Co$_4$HfTa in F$\bar{4}$3m was studied in r2SCAN, quasi-harmonic to first order, at constant pressure, with the electrons' part, if any, where its heat capacity at constant pressure at 300 K by r2SCAN equals 145.2 J/(mol K).
O$_3$PdZn$_2$ in P$\bar{4}$m2 was studied in r2SCAN, quasi-harmonic to first order, at constant pressure, with the electrons' part, if any, where its heat capacity at constant pressure at 300 K by r2SCAN equals 119.4 J/(mol K).
Within r2SCAN, quasi-harmonic to first order, at constant pressure, with the electrons' part, if any, GdVO3 in Pnma is found to have a heat capacity at constant pressure at 300 K by r2SCAN of 101.0 J/(mol K). As measured, it has a heat capacity of 98.4 J/(mol K) (298 K).
BaInO$_3$ in Pm$\bar{3}$m was studied in r2SCAN, quasi-harmonic to first order, at constant pressure, with the electrons' part, if any, where its heat capacity at constant pressure at 300 K by r2SCAN equals 116.0 J/(mol K).
Ag$_2$F$_4$Li$_3$ in R$\bar{3}$m was studied in r2SCAN, quasi-harmonic to first order, at constant pressure, with the electrons' part, if any, where its heat capacity at constant pressure at 300 K by r2SCAN equals 208.8 J/(mol K).
olivine-type cadmium orthogermanate (Cd2GeO4) was studied in r2SCAN, quasi-harmonic to first order, at constant pressure, with the electrons' part, if any, where its heat capacity at constant pressure at 300 K by r2SCAN equals 140.0 J/(mol K).
Within r2SCAN, quasi-harmonic to first order, at constant pressure, with the electrons' part, if any, N$_2$TiV in I4$_1$/amd is found to have a heat capacity at constant pressure at 300 K by r2SCAN of 75.6 J/(mol K).
Within r2SCAN, quasi-harmonic to first order, at constant pressure, with the electrons' part, if any, BaLa2O4 in Pnma is found to have a heat capacity at constant pressure at 300 K by r2SCAN of 158.2 J/(mol K).
Within r2SCAN, quasi-harmonic to first order, at constant pressure, with the electrons' part, if any, Sc3Ni2Os4 in C2/m is found to have a heat capacity at constant pressure at 300 K by r2SCAN of 217.8 J/(mol K).
Within r2SCAN, quasi-harmonic to first order, at constant pressure, with the electrons' part, if any, AlBeGaGeN$_4$ in I$\bar{4}$ is found to have a heat capacity at constant pressure at 300 K by r2SCAN of 124.8 J/(mol K).
MgPRh$_2$ in Cmcm was studied in r2SCAN, quasi-harmonic to first order, at constant pressure, with the electrons' part, if any, where its heat capacity at constant pressure at 300 K by r2SCAN equals 94.0 J/(mol K).
D03 CoFe$_3$ in Fm$\bar{3}$m was studied in r2SCAN, quasi-harmonic to first order, at constant pressure, with the electrons' part, if any, where its heat capacity at constant pressure at 300 K by r2SCAN equals 92.4 J/(mol K).
Within r2SCAN, quasi-harmonic to first order, at constant pressure, with the electrons' part, if any, Fe9Co7 in Pm-3m is found to have a heat capacity at constant pressure at 300 K by r2SCAN of 365 J/(mol K).
Within r2SCAN, quasi-harmonic to first order, at constant pressure, with the electrons' part, if any, Li$_3$Sn$_4$Zn$_2$ in P6$_3$/mmc is found to have a heat capacity at constant pressure at 300 K by r2SCAN of 218.7 J/(mol K).
Within r2SCAN, quasi-harmonic to first order, at constant pressure, with the electrons' part, if any, Al$_2$BNi$_6$ in Fm$\bar{3}$m is found to have a heat capacity at constant pressure at 300 K by r2SCAN of 198.0 J/(mol K).
Within r2SCAN, quasi-harmonic to first order, at constant pressure, with the electrons' part, if any, zircon-type tantalum borate (TaBO4) is found to have a heat capacity at constant pressure at 300 K by r2SCAN of 89.4 J/(mol K).
BaO$_{12}$Sr$_2$Y$_6$ in P$\bar{6}$ was studied in r2SCAN, quasi-harmonic to first order, at constant pressure, with the electrons' part, if any, where its heat capacity at constant pressure at 300 K by r2SCAN equals 447 J/(mol K).
Within r2SCAN, quasi-harmonic to first order, at constant pressure, with the electrons' part, if any, Zr6AlC4 in Cmcm is found to have a heat capacity at constant pressure at 300 K by r2SCAN of 227 J/(mol K).
S$_5$Sc$_2$Zr in C2/m was studied in r2SCAN, quasi-harmonic to first order, at constant pressure, with the electrons' part, if any, where its heat capacity at constant pressure at 300 K by r2SCAN equals 181.6 J/(mol K).
Within r2SCAN, quasi-harmonic to first order, at constant pressure, with the electrons' part, if any, Hf3Zr2Si4 in P21/c is found to have a heat capacity at constant pressure at 300 K by r2SCAN of 207.0 J/(mol K).
olivine-type LiO$_4$ScSi was studied in r2SCAN, quasi-harmonic to first order, at constant pressure, with the electrons' part, if any, where its heat capacity at constant pressure at 300 K by r2SCAN equals 122.5 J/(mol K).
Within r2SCAN, quasi-harmonic to first order, at constant pressure, with the electrons' part, if any, CuNbSi in P4/nmm is found to have a heat capacity at constant pressure at 300 K by r2SCAN of 67.2 J/(mol K).
Within r2SCAN+rVV10, quasi-harmonic to first order, at constant pressure, with the electrons' part, if any, Ba$_2$S$_5$Se$_3$Ta$_4$ in Pm is found to have a heat capacity at constant pressure at 300 K by r2SCAN of 319 J/(mol K).
Within r2SCAN, quasi-harmonic to first order, at constant pressure, with the electrons' part, if any, TiV2C2 in R-3m is found to have a heat capacity at constant pressure at 300 K by r2SCAN of 90.0 J/(mol K).